DFT results

At the DFT-HSE06 level, strontium ytterbium lutetium oxide (Sr3YbLu8O16) (Pm, no. 6) shows a volume of the conventional unit cell of 388.4 Å³, a number of atoms in the cell of 28 and a volume per atom of 13.87 Å³.

According to r²SCAN+U+rVV10, samarium manganese titanium oxide (Sm2MnTiO6) (P21/c, no. 14) has a volume of the conventional unit cell (Z = 2) of 241.0 Å³.

According to WC, copper niobium oxide (CuNbO3) (R-3c, no. 167) has a cell volume V (hexagonal axes) of 329.4 Å³, a number of formula units Z of 6 and a volume per atom of 10.98 Å³.

According to r²SCAN+rVV10, BaIn2SiS6 (Cc, no. 9) has a cell volume (Z = 4) of 999.2 Å³.

At the DFT-r2SCAN level, sodium platinum sulfide (Na2PtS2) (Cmc21, no. 36) shows a unit-cell volume (20 atoms) of 400.2 Å³.

At the DFT-r2SCAN level, magnesium zinc oxide (MgZn4O5) (I4/m, no. 87) shows a unit cell volume of 192.8 Å³ and a number of formula units Z of 2.

At the DFT-PBEsol level, HfFe2In intermetallic (P4/mmm, no. 123) shows a cell volume V (4 atoms) of 58.33 Å³.

At the r²SCAN+rVV10 level, CuPdAs (F-43m) shows a unit-cell volume (Z = 4) of 191.1 Å³.